Calculated properties

crystal	space group	system	theory	remark	result
N$_{2}$OSi$_{2}$	Cmc2$_{1}$	S$_{N}$	HSE06	-	no-phonon line energy for hole trapping by the defect in charge state -2 5.61 eV; full width at half maximum of the emission band at 300 K for hole capture at charge -2 0.88 eV
La$_{2}$O$_{6}$RhY	P2$_{1}$/c	V$_{O}$, 4e (0.15, 0.04, 0.26)	r²SCAN with HSE06 band edges	further charges may be stable	no-phonon line energy for electron trapping by the defect in charge state +1 2.34 eV; Franck–Condon shift for electron capture at charge +1 0.82 eV; average phonon energy for electron capture in charge state +1 42 meV; lower-bound estimate of the Huang–Rhys parameter S for electron trapping in charge state +1 19.4; classical electron capture barrier for charge state +1 0.71 eV; peak photon energy emitted if electron capture by the +1 charge state is radiative 1.52 eV
BCaGaO$_{4}$	Ccc2	N$_{O}$, 8d site (0.2, 0.36, 0.32)	r²SCAN with HSE06 band edges	-	no-phonon line energy for electron trapping by the defect in charge state 0 2.94 eV; Franck–Condon shift for electron capture at charge 0 1.24 eV; average phonon energy for electron capture in charge state 0 91 meV; lower-bound estimate of the Huang–Rhys parameter S for electron trapping in charge state 0 13.6; peak photon energy emitted if electron capture by the 0 charge state is radiative 1.69 eV
Bi$_{2}$BrNdO$_{4}$	P4/mmm	V$_{Nd}$	r²SCAN with HSE06 band edges	further charges may be stable	no-phonon line energy for electron trapping by the defect in charge state -2 1.18 eV; Franck–Condon shift for electron capture at charge -2 1.04 eV; average phonon energy for electron capture in charge state -2 36 meV; lower-bound estimate of the Huang–Rhys parameter S for electron trapping in charge state -2 28.5; classical electron capture barrier for charge state -2 0.00 eV
B$_{6}$Ba$_{2}$MgO$_{12}$	R$\bar{3}$	F$_{O}$, 18f site at (0.01, 0.77, 0.08)	r²SCAN with HSE06 band edges	-	no-phonon line energy for hole trapping by the defect in charge state -1 4.69 eV; lattice relaxation energy for hole capture by the -1 charge state 2.30 eV; average phonon energy for hole capture in charge state -1 89 meV; classical hole capture barrier (q = -1) 0.62 eV; luminescence peak if a centre of charge -1 captures a hole radiatively 2.39 eV; full width at half maximum of the emission band at 300 K for hole capture at charge -1 1.10 eV
Ba4SeS3	Cmmm	Ba vacancy, site 4j at 0 0.25 0.5	r²SCAN+rVV10 with HSE06 band edges	further charges may be stable	no-phonon line energy for electron trapping by the defect in charge state -1 1.93 eV; Franck–Condon shift for electron capture at charge -1 0.43 eV; average phonon energy for electron capture in charge state -1 19 meV; lower-bound estimate of the Huang–Rhys parameter S for electron trapping in charge state -1 22.7; classical electron capture barrier for charge state -1 1.30 eV; peak photon energy emitted if electron capture by the -1 charge state is radiative 1.50 eV
Al$_{2}$Fe$_{3}$Si$_{3}$	P$\bar{1}$	P$_{Si}$, 2i position, fractional coordinates 0.18, 0.98, 0.89	r²SCAN with HSE06 band edges	-	no-phonon line energy for electron trapping by the defect in charge state +1 0.52 eV; Franck–Condon shift for electron capture at charge +1 0.09 eV; peak photon energy emitted if electron capture by the +1 charge state is radiative 0.43 eV; FWHM at 300 K of the luminescence from electron capture by a centre of charge +1 0.16 eV
Na2CuH3	Cmce	Co on Cu's site	r²SCAN with HSE06 band edges	-	no-phonon line energy for electron trapping by the defect in charge state +1 2.31 eV; Franck–Condon shift for electron capture at charge +1 0.95 eV; peak photon energy emitted if electron capture by the +1 charge state is radiative 1.36 eV; FWHM at 300 K of the luminescence from electron capture by a centre of charge +1 0.69 eV